First-principles data

- ordered Hf₀.₅Zr₀.₅NbS₄ (space group C2/m), P_{S} defect (site 1 of 4), 1 in 16: HSE06+D3(BJ) (remark: doubtful: it includes the strain energy of another functional's geometry) energy of substitution 1.63 eV
- La3CrAlS7 (space group P63), As substituting for S (site 1 of 3), 1 in 14: MACE-MPA-0 (machine-learned potential) energy of substitution 2.18 eV
- MgZn2-type KAg$_{2}$, Rb dopant on a K site, 1 of 12 replaced: MACE-MPA-0 (machine-learned potential) energy of substitution 0.24 eV
- Nb4GaC2P (space group P-6m2), Sn substituting for Ga, 1 in 4: DFT-r2SCAN energy of substitution 0.44 eV
- 2H-tantalum disulfide (space group P6₃/mmc), Sb_{S} defect, 1 in 16: optB86b-vdW (remark: doubtful: it includes the strain energy of another functional's geometry) energy of substitution 2.45 eV
- Ba₄Pd₃ (space group I4̄3d), Ni_{Pd} defect, 1 in 12: DFT-PBEsol energy of substitution 1.48 eV
- Hf₄TaSe₁₀ (space group P3̄m1), Cl_{Se} defect (site 1 of 5), 1 in 40: optB88-vdW (remark: doubtful: it includes the strain energy of another functional's geometry) energy of substitution -0.56 eV
- Ge4STe3 (space group Cm), P substituting for Te (site 1 of 4), 1 in 12: DFT-r2SCAN energy of substitution 0.66 eV